Computed values

Ni7Au (Fm-3m) by DFT (r2SCAN) → density 11 g/cm³
HfV2Ni9 (P4/mmm) by r2SCAN with spin–orbit coupling → magnetic anisotropy constant 0.099 MJ/m³, magnetic anisotropy energy 0.043 meV per magnetic atom
ScInAl6N8 (P3m1), neutral N monovacancy (V_N) (site 1 of 8), vs. pure elements, 64 atoms/cell by DFT (LDA) (remark: doubtful: it includes the strain energy of another functional's geometry) → formation energy 6.1 eV
trirutile LiNbWO6(100) surface, 3 O termination above LiNbW by DFT (r2SCAN) → tensile surface stress averaged over directions -0.6 N/m
Ca5Si2O8(SO4) (Pnma) by DFT (r2SCAN) → distance to the next valence band 0.00 eV
Dy4NiGa12 (Im-3m) by DFT (r2SCAN) → plasma frequency 3.32 eV, rms Fermi velocity 6.27 ×10⁵ m/s, resistivity times mean free path 30.3 ×10⁻¹⁶ Ω m²
IrAsS4 (C2/m), conduction-band electrons by HSE06 with spin–orbit coupling → Seebeck coefficient at 300 K (doping 1e+18 per cm³) -354 μV/K, Seebeck coefficient at 300 K (doping 1e+19 per cm³) -170 μV/K, Seebeck coefficient at 300 K (doping 1e+20 per cm³) -48 μV/K
Sc5Bi3S (P63/mcm) by DFT (r2SCAN) → net spin moment (with spin-orbit coupling) 0.91 μB per formula unit
Na3Ca3InP4(10-10) surface (P63mc), Ca termination above 2 Na by DFT (r2SCAN) → outer atoms move out from slab middle (Ca) -0.25 Å
distorted antiperovskite Ca3AsN(100) covered by cubic ZrC(100) by r2SCAN+rVV10 with HSE06 band edges (remark: this method failed a lab check: a barrier's change between two metals on one substrate) → electron barrier 1.65 eV, hole barrier -0.02 eV
SrCaAuGa (R3m) by DFT-PBEsol → density of states within about 0.2 eV of the Fermi level 0.731 states/eV per atom, mean Fermi velocity 4.060 10⁵ m/s, shear modulus (Hill average) 12.91 GPa, Young's modulus (Hill average) 33.14 GPa, elastic constant C11 75.64 GPa, elastic constant C12 28.01 GPa
Ba2GeO4 (P21/c), Ge monovacancy (V_Ge) by r2SCAN with HSE06 band edges (remark: further charges may be stable) → transition level above valence band (+3/+2) 0.82 eV, transition level below conduction band (+3/+2) 5.01 eV, transition level above valence band (+2/+1) 1.68 eV, transition level below conduction band (+2/+1) 4.14 eV, transition level above valence band (+1/0) 2.28 eV, transition level below conduction band (+1/0) 3.55 eV
MgPtCuZn (I-4m2) by DFT (r2SCAN) → unscreened plasma energy of free electrons 7.33 eV, least unscreened plasma energy over polarisations 6.68 eV, lowest plasmon 9.70 eV, plasmonic quality −ε1/ε2 at 633 nm 1.5, sunlight absorbed by an opaque piece 26 %, daylight through a 10 nm film 43 %
CuAg2Se (C2/m) by hybrid DFT (HSE06) → density of states within about 0.2 eV of the Fermi level 0.131 states/eV per atom
Ta4Mn5Al (P4/mmm) by DFT (r2SCAN) → states at Fermi level with spin-orbit coupling 0.30 per eV per atom, cohesive energy with spin-orbit coupling 5.11 eV/atom
MgHgSi2P4 (I-4), interstitial N (N_i) by r2SCAN, against HSE06's band edges → defect's donor level, below the conduction-band bottom 1.60 eV, defect's acceptor level, above the valence-band top 1.16 eV, defect's deepest level, from the nearer band edge 1.04 eV
Ti5ZnAl3 (P63/mcm) by DFT (r2SCAN) (remark: metallic, and in good metals electrons carry most of the heat) → bulk over shear modulus 1.38, longitudinal sound speed 7.22 km/s, transverse sound speed 4.38 km/s, mean sound speed 4.84 km/s, Debye temperature 570 K, minimum lattice thermal conductivity 1.4 W/(m K)
Cs2Cu(SeO4)2 (P-1) by DFT (r2SCAN) → distance to the next valence band of its spin 0.59 eV
AuCu2AsTe4 (I-42m) by hybrid DFT (HSE06) → density of states within about 0.2 eV of the Fermi level 0.069 states/eV per atom
Sr2CoAsN (P4/mmm) by DFT (r2SCAN) → largest spin moment within a sphere 1.62 μB
Tl2BaTe2 (R-3m) by optB86b-vdW → volume 38 Å³/atom
Li2MnF6 (P-3m1) by r2SCAN+U → effective density of valence states at 300 K 2.3e+20 per cm³, distance to the next valence band of its spin 0.00 eV, distance to the valence top of the other spin 0.50 eV
Mg3ZnO4 (Pm-3m), N on O's site, site 3d at 0.5 0 0, in the growth that favours it most by r2SCAN with HSE06 band edges → formation energy with Fermi level at valence band top (charge 0) 3.05 eV, formation energy with Fermi level at valence band top (charge -1) 4.65 eV
RaYF5 (C2/c) by DFT (r2SCAN) → computed least direct gap with spin-orbit coupling 7.78 eV
Ca2LaTaN4 (Pmn21) by DFT (r2SCAN) → elastic constant (C44) 56.3 GPa, elastic constant (C55) 58.3 GPa, elastic constant (C66) 20.8 GPa
GdTe2 (P4/nmm) by DFT-PBEsol → spin polarisation near the Fermi level -72.38 %, largest spin moment on one atom 6.729 μB
BiSbSeTe2, two-dimensional crystal by MS1 (remark: doubtful) → electron affinity 4.4 eV
AlGaAs2(001) contacted by ZrCu5 by r2SCAN with HSE06 band edges (remark: this method failed its lab check) → electron barrier 0.71 eV, hole barrier 1.03 eV
Ta3V (Cmcm) by DFT-PBEsol → phonon-limited resistivity at 300 K 24 μΩ cm
orthorhombic SrPbO3 by r2SCAN shifted to the HSE06 gap → refractive index at 589 nm (along a) 2.73, refractive index at 589 nm (along b) 2.69, refractive index at 589 nm (along c) 2.82
Y2ScIn2 (Immm) by hybrid DFT (HSE06) → density of states within about 0.2 eV of the Fermi level 0.764 states/eV per atom
ZrTeS (P63mc) by r2SCAN+rVV10 → absorption of a small sphere in water (400 to 700 nm) 17 μm²/μm³, absorption of a small sphere in water (700 to 1350 nm) 2.1 μm²/μm³